Computed values

## monoclinic Tl5AmS4 (C2/m, monoclinic)
r²SCAN+rVV10 results
states at the Fermi level per eV per atom of its element (Tl 6s): 0.005
states at the Fermi level per eV per atom of its element (Tl 6p): 0.016
states at the Fermi level per eV per atom of its element (Am 6d): 0.016
states at the Fermi level per eV per atom of its element (Am 5f): 1.37
states at the Fermi level per eV per atom of its element (S 3p): 0.11

## amorphous As16Se78Te6
r²SCAN+rVV10 results
remark: a learned potential made the glass; its conductivities tend to be high
Cahill-Pohl minimum thermal conductivity at 300 K: 0.23 W/(m K)
Cahill-Pohl minimum thermal conductivity at high temperature: 0.23 W/(m K)
longitudinal speed of sound: 2.03 km/s
transverse speed of sound: 1.04 km/s

## hexagonal Ba(ClO4)2·3H2O (P63/m, hexagonal)
DFT-HSE06 results
calculated band gap: 7.71 eV

## tetragonal KSr2Ta3O10 (P4/mmm, tetragonal)
DFT-r2SCAN results
nearest neighbours (Ta–O): 1.77 Å
nearest neighbours (Sr–O): 2.61 Å
nearest neighbours (K–O): 3.13 Å

## tetragonal La2Cu2O2TeSe (P4mm, tetragonal)
r²SCAN + SOC results
undoped conductivity over relaxation time (900 K): 0.00054 ×10¹⁸ per Ω m s

## amorphous Ta2O5, I on O's site, mean over sites
DFT-HSE06 results
remark: this method failed its lab check; a learned potential made the glass; the carrier often lies away from the defect
transition level above valence band (+1/-1): 4.29 eV
transition level below conduction band (+1/-1): 0.59 eV

## MoO2(001) [P42/mnm] deposited on PtS(101) [P42/mmc]
r²SCAN+rVV10 results
remark: this method failed a lab check: work of separation
work of separation: 1.36 J/m²

## tetragonal Y2Ni4PtGe3 (P-4m2, tetragonal)
DFT-r2SCAN results
colour CIELAB (L*): 78
colour CIELAB (a*): 1
colour CIELAB (b*): 6
colour CIELAB (C*): 6

## monoclinic GeSiS3 (P21/c, monoclinic), sulfur-site vacancy, at (0.51, 0.74, 0.8), Wyckoff 4e, for the growth condition that minimizes the defect's E_f
r²SCAN+rVV10 with HSE06 band edges results
remark: further charges may be stable
formation energy with Fermi level at valence band top (charge +2): -0.03 eV
formation energy with Fermi level at valence band top (charge 0): 2.07 eV
formation energy with Fermi level at valence band top (charge -1): 4.33 eV
formation energy with Fermi level at valence band top (charge -2): 6.45 eV

## monoclinic C15H10AgN5O4 (P21, monoclinic)
r²SCAN+rVV10 shifted to the HSE06 gap results
onset of direct absorption at 1 per μm: 3.47 eV
calculated onset above band gap: 0.12 eV
onset of direct absorption at 10 per μm: 3.80 eV
direct absorption at 589 nm: 0.00 per μm
efficiency of an ideal solar cell 0.5 μm thick by direct absorption: 1.3 %

## monoclinic Cu2MgSiTe3S (Cm, monoclinic), p-type carriers
r²SCAN + SOC results
remark: The undoped crystal's own electrons and holes change the coefficient by 10 μV/K or more up to 10¹⁸ per cm³ at 900 K, and the second set's often at heavier doping and lower temperature too. Those values hang on the gap, and on giving electrons and holes the same relaxation time. r2SCAN usually makes a gap too narrow. HSE06 gives these bands a gap of 1.62 eV
highest power factor over relaxation time (300 K): 11 ×10¹⁰ W/(m K² s)
highest power factor over relaxation time (600 K): 37 ×10¹⁰ W/(m K² s)
highest power factor over relaxation time (900 K): 59 ×10¹⁰ W/(m K² s)

## orthorhombic BaCo2O4 (Pmmn, orthorhombic)
DFT-HSE06 results
calculated least direct gap: 3.94 eV
calculated band gap with spin-orbit coupling: 3.71 eV

## monoclinic MgPd2F8 (C2/m, monoclinic)
DFT-r2SCAN results
mean electron mass: 2.30 electron masses

## Sc2MnAuC (P4/mmm), at 6 GPa
DFT-HSE06 results
remark: not the ground state
density of states within about 0.2 eV of the Fermi level: 0.287 states/eV per atom
spin polarisation near the Fermi level: 24.05 %
largest spin moment on one atom: 3.566 μB

## monoclinic SrMn(PO4)2 (C2/m, monoclinic)
r²SCAN+U results
remark: without LO-TO splitting
top optical phonon: 1184 cm⁻¹

## triclinic AlZrMoS5 (P1, triclinic)
r²SCAN+rVV10 results
density: 3.83 g/cm³
energy above competing phases: 114 meV/atom
cohesive energy: 5.14 eV/atom
states at Fermi level: 0.17 per eV per atom

## tetragonal Hf3ZrO8 (I-42m, tetragonal), cobalt incorporated on the hafnium sublattice, Wyck. 4d, x/a = 0, y/b = 0.5, z/c = 0.25
DFT-HSE06 results
remark: further charges may be stable
emission width at 300 K (electron capture at charge -1): 0.72 eV

## wurtzite CdSe (P63mc)
PBEsol+SOC results
calculated smallest direct gap: 0.369 eV
measured: band gap = 1.8 eV (0 K)

## rhombohedral Rb2U3IrO12 (R-3m, rhombohedral), Ir-193 Moessbauer spectrometry
DFT-r2SCAN results
isomer shift against Ir metal (Ir): -0.79 mm/s

## orthorhombic CdMnTe2 (Pmm2, orthorhombic)
MACE-MPA-0 (machine-learned potential) results
remark: not the ground state
shear modulus (Hill average): 12.85 GPa
Young's modulus (Hill average): 34.64 GPa
Poisson's ratio (Hill average): 0.348
longitudinal speed of sound in a polycrystal: 3.307 km/s
transverse speed of sound in a polycrystal: 1.598 km/s
elastic Debye temperature: 163.7 K

## zircon-type ScVO4 (I41/amd)
DFT-r2SCAN results
quadrupole coupling size (V): 4.10 MHz
highest NQR line (V): 0.878 MHz
field gradient Vzz (O): -2.36 ×10²¹ V/m²
field gradient's asymmetry (O): 0.69
quadrupole coupling size (O): 1.46 MHz
highest NQR line (O): 0.407 MHz

## CaCoCl4 (Cmcm)
r²SCAN+U+rVV10 results
electrons per atom (filled shells, Co 3d): 7.2
band centre from the valence band top (filled shells, Co 3d): -3.01 eV
electrons per atom (filled shells, Cl 3p): 5.7
band centre from the valence band top (filled shells, Cl 3p): -1.95 eV

## tetragonal AuIn2Ga2 (P4/mbm, tetragonal)
DFT-r2SCAN results
permittivity at 633 nm (ε1): -33
permittivity at 633 nm (ε2): 31

## LaS(100) [Fm-3m] deposited on AgIn5Se8(001) [P-42m]
r²SCAN+rVV10 results
shortest distance across: 3.04 Å
interface dipole: -2.45 eV